DFT results

When tetragonal chromium tungsten fluoride (Cr<sub>4</sub>WF<sub>12</sub>) [I4/mmm] is calculated with r²SCAN+U shifted to the HSE06 gap, the n<sub>o</sub>(589 nm) is 1.55 and the refractive index n in the crystallographic c direction at λ = 589 nm is 1.56.
When hexagonal intermetallic LaCuGa [P-6m2] is calculated with r²SCAN, the ρ × λ (worst axis) is 29.0 ×10⁻¹⁶ Ω m².